Simulation summary

Crystal	Theory	Remark	Result
Ti3AlC2(0001) on BaAl2O4(0001)	r2SCAN+rVV10	this method failed a lab check: work of separation	work of separation per unit area 2.26 J/m^2
LaZn5(10-10) on Mo2N(100)	r2SCAN+rVV10	-	work of separation per unit area 2.87 J/m^2; shortest film–substrate distance 2.07 Å; contact potential difference Φ(film) − Φ(substrate) -0.08 eV
trigonal Si3N4(10-10) on AlAs(110)	r2SCAN+rVV10	-	work of separation per unit area 2.17 J/m^2; shortest film–substrate distance 1.86 Å; interface dipole Δ 1.58 eV
Cu3Sn(001) on TaC(100)	r2SCAN+rVV10	-	work of separation per unit area 1.51 J/m^2; shortest film–substrate distance 2.00 Å; contact potential difference Φ(film) − Φ(substrate) 1.01 eV